Calculated properties

CaPdGa6 (P4/mmm) / r2SCAN+rVV10+SOC / conventional cell volume: 148.2 Å³ / number of atoms in the cell: 8